DFT results

Crystal  Space group  System  Functional  Remark  Result  measured
Na2NiFeO4  P2/c  -  r²SCAN  -  largest altermagnetic splitting 0.25 eV; mean altermagnetic splitting 0.051 eV; lead of the best altermagnetic order over the best other 0.4 meV per magnetic atom  -
CaGeP$_{2}$S$_{6}$  P2$_{1}$/c, no. 14  -  r2SCAN+rVV10  -  volume 21.6 Å³ per atom  -
BaIr  P6$_{3}$/mmc, no. 194  -  GGA-PBEsol  -  lowest plasma frequency of any direction 1.90 eV; highest plasma frequency of any direction 8.18 eV; root-mean-square Fermi velocity 7.82 10⁵ m/s; resistivity times mean free path 18.4 10⁻¹⁶ Ω m²; resistivity times mean free path, along the best axis 7.6 10⁻¹⁶ Ω m²; resistivity times mean free path, along the worst axis 64.3 10⁻¹⁶ Ω m²  -
GaGe$_{2}$Hf$_{3}$Tc$_{3}$  P$\bar{6}$2m, no. 189  -  r2SCAN with the coupling to phonons  -  Sommerfeld coefficient γ in r2SCAN 13.74 mJ/(mol K²)  -
IrLaSi$_{3}$  I4mm, no. 107  -  GGA-PBEsol  -  density of states within about 0.2 eV of the Fermi level 0.324 states/eV per atom; Drude plasma energy (mean over directions) 3.946 eV; Drude plasma energy (in the basal plane) 3.988 eV; Drude plasma energy (along c) 3.861 eV; resistivity times mean free path, ρλ (mean over directions) 18.91 10⁻¹⁶ Ω m²; resistivity times mean free path, ρλ (in the basal plane) 18.90 10⁻¹⁶ Ω m²  -
CdSiSr  P$\bar{6}$m2, no. 187  -  PET-MAD-S 1.6 (machine-learned potential)  -  lowest optical phonon at the zone centre (negative if imaginary) 103.4 cm⁻¹  -
C$_{3}$Si$_{2}$Ta  I$\bar{4}$m2, no. 119  -  GGA-PBEsol  -  elastic constant C33 319.8 GPa; elastic constant C44 79.09 GPa; Poisson's ratio (Hill average) 0.331; longitudinal speed of sound in a polycrystal 6.993 km/s; transverse speed of sound in a polycrystal 3.516 km/s; elastic Debye temperature 519.0 K  -
Cd$_{3}$O$_{12}$Si$_{3}$Tb$_{2}$  Ia$\bar{3}$d, no. 230  -  PBEsol, of the electrons alone, at long wavelengths  -  refractive index 1.998; birefringence 0.000  -
1T-SnSe2  P-3m1  sheet, 1 layer  DFT-LDA  -  cleavage energy 0.22 J/m²  -
Cs2Cd2IBr5  I422  -  r2SCAN+rVV10, averaged at 300 K  -  mean hole mass 1.81 mₑ  -
LiCuTe  F-43m  -  r²SCAN  -  density 5.82 g/cm³; energy above competing phases 16 meV/atom; cohesive energy 3.20 eV/atom  -
Cu$_{2}$O$_{3}$Zn  F222, no. 22  double counting: following, kelvin: 600  PBEsol+DMFT at 600 K  -  magnetic ions' share of the states at the poorer edge of the gap by DMFT, taken as 0 if there is no gap or a wide band sets it 44 %  -
PrSCl  P21/c  -  GGA-PBE  -  volume 28.4 Å³ per atom  -
Cl$_{6}$PtTc  C2/m, no. 12  -  r2SCAN+rVV10  -  density 4.38 g/cm³; cohesive energy 3.40 eV/atom  -
AsIrLiRh  P4/nmm, no. 129  -  r²SCAN  -  density 12.19 g/cm³; energy above competing phases 115 meV/atom; states at Fermi level 0.37 per eV per atom  -
As$_{2}$CuLaLi$_{2}$  P3m1, no. 156  -  r²SCAN  -  volume 18.2 Å³ per atom  -
AgPd$_{2}$Sr$_{2}$  Immm, no. 71  -  DFT-LDA  -  reflectance at 58.4 nm by TDDFT 4.6 %; reflectance at 30.4 nm by TDDFT 1.12 %; depth of absorption at 58.4 nm by TDDFT 10.6 nm; depth of absorption at 30.4 nm by TDDFT 15.6 nm  -
Fe(OH)2Cl·H2O  P1  -  r2SCAN+rVV10  -  largest atomic moment 3.90 μB; magnetisation 0.00 T; lead of parallel spins over the best other order -18 meV per magnetic atom  -
As$_{3}$Cd$_{4}$K  P4/mmm, no. 123  -  HSE  -  calculated band gap 0.48 eV  -
Cs$_{2}$F$_{6}$KV  Fm$\bar{3}$m, no. 225  -  GGA-PBE  -  largest atomic moment 1.52 μB; magnetisation 0.12 T; lead of parallel spins over the best other order 0.0 meV per magnetic atom  -
TiWC  P3m1  -  GGA-PBE  -  volume 12.6 Å³ per atom  -
F$_{24}$Ge$_{2}$Sn$_{4}$Ti$_{3}$  P2$_{1}$/c, no. 14  -  a switching path  -  ideal switching field 0.0 MV/cm  -
LuPd$_{3}$S$_{4}$  Pm$\bar{3}$n, no. 223  -  GGA-PBE  -  energy of formation -0.84 eV per atom  -
AsPSn$_{2}$  R3m, no. 160  -  rev-vdW-DF2  -  volume 27.9 Å³ per atom  -
GaInN$_{4}$Sc$_{2}$  Cmmm, no. 65  -  PET-OMat-S (machine-learned potential)  -  volume 11.6 Å³ per atom  -
Ba$_{3}$BrTe$_{4}$V  I4/mcm, no. 140  -  GGA-PBE  -  volume 36.7 Å³ per atom  -
Be2ScF7  Cmmm  -  GGA-PBE  -  volume 19.1 Å³ per atom  -
beta-InSe  P63/mmc  sheet, 1 layer  r2SCAN+D3(BJ)-ATM+SOC  -  cleavage energy 0.21 J/m²  -
antifluorite Li2Se  Fm-3m  +0.5% biaxial strain in the (001) plane  GLLB-SC  doubtful  mean electron mass 0.39 electron masses  -
BNaO$_{3}$Sr  P2$_{1}$/c, no. 14  -  r²SCAN  -  energy of formation -2.76 eV per atom  -
PbF2  Pnma  -  r²SCAN  -  energy of formation -2.48 eV per atom  PbF2 (orthorhombic, Pnma): formation enthalpy = -664 kJ/mol, or -2.294 eV/atom
F$_{2}$Sr  -  (111)-cut slab, thickness of about 10 Å, with substitution of the outermost F by Cl  GGA-PBE  -  ionization potential 8.59 eV  -